DFT results

According to r2SCAN+rVV10, NaZr4S8 in R-3m has a formation energy of -1.8 eV/atom.
At the HSE06 hybrid DFT level, RbNa2MnCl6 in P1 shows a calculated band-gap energy of 1.7 eV.